Calculated properties

r2SCAN predicts that BeO (F-43m) has a C<sub>p</sub> at 300 K of 25.56 J/(mol K) and a standard entropy at 298.15 K of 13.626 J/(mol K). Experimentally, BeO (P63mc) has a standard entropy of 14.14 J/(mol K) (298.15 K). Experimentally, BeO (α, P63mc) has a heat capacity of 6.11 cal/(mol K) (298 K).